Calculated properties

Q: What does r2SCAN+rVV10 give for monoclinic CsRbNpS₃ (C2/c, no. 15)?
A: The volume of the conventional unit cell (24 atoms) is 850.1 Å³.

Task: estimate the r2SCAN result for EuHf17(CN2)9N17F (P3m1).
Answer: volume of the conventional unit cell 782.5 Å³ and number of formula units Z 1

Q: What does SevenNet-0 (machine-learned potential) give for monoclinic Ti₆AlN₇ (C2/m, no. 12)?
A: The volume of the conventional unit cell (Z = 2) is 266.8 Å³.

Q: What does r2SCAN+U+rVV10 give for CoWO3(SeO4) (Pmn21)?
A: The volume of the conventional unit cell (80 atoms) is 1014 Å³.

Task: estimate the WC result for NbMo4 (Fmmm).
Answer: volume of the conventional unit cell (20 atoms) 317.6 Å³

Task: estimate the r2SCAN result for tetragonal Cs₄Pb₉ (I4mm, no. 107).
Answer: volume of the conventional unit cell (Z = 2) 1241 Å³ and volume per atom 47.72 Å³

Task: estimate the r2SCAN result for monoclinic La₃NiSb₆ (C2/m, no. 12).
Answer: volume of the conventional unit cell (Z = 4) 1152 Å³

Q: What does r2SCANh give for orthorhombic BaTa₂O₆ (Pbam, no. 55)?
A: The volume of the conventional unit cell is 248.0 Å³ and the number of atoms in the cell is 18.

Q: What does r2SCAN+U give for triclinic Sr₁₂Mn₆O₂₃ (P1̄, no. 2)?
A: The volume of the conventional unit cell is 543.7 Å³ and the number of formula units Z is 1.

Q: What does PBE give for tetragonal Ir₂NiCu (I4/mmm, no. 139)?
A: The volume of the conventional unit cell (8 atoms) is 104.6 Å³.

Task: estimate the PBE result for α-MnS (Fm-3m) (remark: not the ground state; doubtful).
Answer: volume of the conventional unit cell 131.3 Å³, number of formula units Z 4 and volume per atom 16.41 Å³

Q: What does PBEsol give for trigonal Mg₂TiO₄ (P3̄m1, no. 164)?
A: The volume of the conventional unit cell is 158.5 Å³ and the number of atoms in the cell is 14.

Task: estimate the GAM result for tetragonal SrN₂ (I4/mmm, no. 139).
Answer: volume of the conventional unit cell (Z = 2) 96.01 Å³

Q: What does PBEsol give for cubic NiSi₂ (Fm3̄m, no. 225)?
A: The volume of the conventional unit cell (Z = 4) is 156.7 Å³.

Q: What does r2SCAN+SOC give for orthorhombic WRu₆Ti₅ (Cmmm, no. 65)?
A: The volume of the conventional unit cell is 347.3 Å³, the number of atoms in the cell is 24 and the volume per atom is 14.47 Å³.

Task: estimate the HSE06 result for NbTaC2 (R-3m).
Answer: volume of the conventional unit cell (hexagonal axes) 132.3 Å³ and number of formula units Z 3

Q: What does r2SCAN+U give for Ca3PuTi4O12 (Pm)?
A: The volume of the conventional unit cell (20 atoms) is 227.8 Å³ and the volume per atom is 11.39 Å³.

Task: estimate the PBEsol result for monoclinic Zn₆S₃Te₂Se (C2, no. 5).
Answer: volume of the conventional unit cell 538.6 Å³, number of atoms in the cell 24 and volume per atom 22.44 Å³

Q: What does r2SCAN give for tetragonal Er₅Ni₂Ru₄Sn₄Si₄Te₂ (I4/mmm, no. 139)?
A: The volume of the conventional unit cell (Z = 2) is 837.5 Å³.

Q: What does PBE+U give for rutile MnF2 (P42/mnm)?
A: The volume of the conventional unit cell is 81.89 Å³ and the number of atoms in the cell is 6.

Task: estimate the r2SCAN0 result for tetragonal K₃BF₆ (I4/m, no. 87).
Answer: volume of the conventional unit cell 270.0 Å³ and number of formula units Z 2

Task: estimate the SevenNet-l3i5 (machine-learned potential) result for rhombohedral LaPdAg₂ (R3m, no. 160).
Answer: volume of the conventional unit cell (hexagonal axes) 271.8 Å³ and number of formula units Z 3

Task: estimate the PBE result for rhombohedral GaAl₃O₆ (R3̄, no. 148).
Answer: volume of the conventional unit cell (hexagonal axes) 542.2 Å³ and number of formula units Z 6

Q: What does LDA give for rhombohedral Pb₂CdSnTe₄ (R3̄m, no. 166)?
A: The volume of the conventional unit cell (hexagonal axes, Z = 3) is 724.8 Å³.